Calculated properties

| formula | symmetry | system | theory | computed band gap [eV] |
|---|---|---|---|---|
| Y2LuScO6(010) surface | P2_1/c, no. 14 | 10.9 Å thick | HSE03 | 4.42 |
| Fe2V2O7 | C2/m, no. 12 | - | DFT-HSE06 | 1.33 |
| Mo2TcSe | P4/nmm, no. 129 | - | DFT-r2SCAN | 0.00 |
| MgCdSe2 | C2/m | on the lattice of MgPbSe2 | MS0 | 0.47 |